| crystal | symmetry | theory | result |
|---|---|---|---|
| lanthanum(III) tungstate | C2/c | r2SCAN+U | cell volume (Z = 4) 1036 Å³ |
| D023 zirconium trialuminide | - | r2SCAN meta-GGA | unit-cell volume (Z = 4) 275.7 Å³ |
| Sn3TeSe8 | R-3m | r2SCAN+rVV10 | conventional cell volume (hexagonal axes, Z = 3) 972.0 Å³ |
| W2IrPt | Cmmm | DFT (PBEsol) | unit-cell volume (8 atoms) 119.0 Å³ |
| CaPdF4 | I-4m2 | r2SCAN meta-GGA | unit cell volume (Z = 2) 174.4 Å³ |
| Ga5In2Ag | P21/m | r2SCAN meta-GGA | cell volume V 326.2 Å³; number of formula units Z 2 |
| BaCdBiH | P4/nmm | SevenNet-l3i5 (machine-learned potential) | cell volume V 212.6 Å³; number of atoms in the cell 8; volume per atom 26.58 Å³ |
| YSc2O4 | Cmmm | r2SCAN+rVV10 | volume of the unit cell (14 atoms) 181.2 Å³ |
| AcBN2 | P-1 | r2SCAN meta-GGA | volume of the unit cell 335.0 Å³; number of atoms in the cell 24 |
| Cr2LaSi2C | P4/mmm | HSE06 hybrid DFT | unit-cell volume 85.35 Å³; number of atoms in the cell 6; volume per atom 14.23 Å³ |
| LuNaRb2Cl6 | Fm-3m | DFT (PBE) | unit-cell volume (40 atoms) 1226 Å³ |
| NiBrCl | Cc | DFT-LDA | unit cell volume (12 atoms) 247.0 Å³; volume per atom 20.59 Å³ |